Simulation summary

[r²SCAN] Ba10 O26 P6 in P-1: net magnetic moment = 0.00 μB/atom
[HSE06+BSE] SrTa2O6 (strontium tantalum oxide) in C2/m, +0.5% biaxial strain in the (100) plane: binding energy of the lowest direct exciton = 1.095 eV, energy of the lowest bright exciton = 4.789 eV, refractive index at 589 nm with excitons = 2.025
[AM05] As1 Na1 S2 in C2/c (remark: doubtful): mean electronic relative permittivity = 7.480, long-wavelength refractive index (mean over directions) = 2.735
[r²SCAN] BaCa5Mg6 in Cmmm: elastic constant (C11) = 54.5 GPa, elastic constant (C12) = 0.0 GPa, elastic constant (C13) = 17.9 GPa, elastic constant (C22) = 51.2 GPa, elastic constant (C23) = 20.9 GPa, elastic constant (C33) = 31.7 GPa
[r²SCAN] intermetallic Ba2Ag6SnPb in Amm2: density = 7.828 g/cm³, mean distance to the nearest neighbour = 2.926 Å, lattice constant a = 6.912 Å, lattice constant b = 7.108 Å, lattice constant c = 10.78 Å, mean distance from Sn to its 5 nearest neighbours = 2.745 Å
[WC] O2 Sb1 Ti3 in P-3m1, at 12 GPa: density of states within about 0.2 eV of the Fermi level = 0.778 states/eV per atom
[PBEsol+DMFT] TaVN2 (tantalum vanadium nitride) in Cmc2_1: largest lasting moment of a d shell in the paramagnet = 0.000 μB, largest instantaneous moment of a d shell = 1.655 μB, mass enhancement of the quasiparticles = 1.181
[r²SCAN] InP (indium phosphide), N atom occupying a P lattice site next to P on the In site: binding energy (positive if they attract) (N_P(0) + P_In(+2) → N_P–P_In(+2)) = -0.12 eV, binding energy (positive if they attract) (N_P(0) + P_In(0) → N_P–P_In(0)) = 0.64 eV